DFT results

r2SCAN predicts that tetragonal Ir$_{2}$TaTi (P4/mmm, #123) has a states at Fermi level with spin-orbit coupling of 0.49 per eV per atom and a cohesive energy with spin-orbit coupling of 7.04 eV/atom.

r2SCAN gives cubic Ir$_{7}$Mo (Fm-3m, #225) a states at Fermi level with spin-orbit coupling of 0.70 per eV per atom.

r2SCAN gives rhombohedral CuGaIrSr (R3m, #160) a states at Fermi level with spin-orbit coupling of 0.52 per eV per atom.

r2SCAN predicts that rhombohedral Mn$_{3}$OsTa$_{2}$ (R-3m, #166) has a states at Fermi level with spin-orbit coupling of 0.81 per eV per atom and a cohesive energy with spin-orbit coupling of 5.62 eV/atom.

r2SCAN predicts that rhombohedral Ag$_{2}$Au$_{9}$Ca (R-3m, #166) has a states at Fermi level with spin-orbit coupling of 0.29 per eV per atom.

r2SCAN gives hexagonal GePt (P6$_{3}$/mmc, #194) a states at Fermi level with spin-orbit coupling of 0.41 per eV per atom.

r2SCAN predicts that tetragonal Mn$_{3}$Pt$_{12}$Rh (P4/mmm, #123) has a states at Fermi level with spin-orbit coupling of 0.88 per eV per atom and a cohesive energy with spin-orbit coupling of 5.16 eV/atom.

r2SCAN predicts that orthorhombic Ge$_{2}$Ir (Pnnm, #58) has a states at Fermi level with spin-orbit coupling of 0.38 per eV per atom.